DFT results

We ran r2SCAN+rVV10 with HSE06 band edges on Nd at the Ag position in SnBeAg₂Se₄ [I-4, tetragonal] (2c site (0, 0.5, 0.25)) (remark: further charges may be stable) and found that its unpaired electrons outside 4f shells (charge +2) is 0.00, its unpaired electrons outside 4f shells (charge +1) is 1 and its unpaired electrons outside 4f shells (charge 0) is 0.00.
We ran r2SCAN+rVV10 with HSE06 band edges on Pm at the Bi position in smirnite (Bi₂O₅Te) (8d site (0.11, 0.09, 0.47)) and found that its unpaired electrons outside 4f shells (charge +3) is 1, its unpaired electrons outside 4f shells (charge +2) is 0.00 and its unpaired electrons outside 4f shells (charge 0) is 0.00.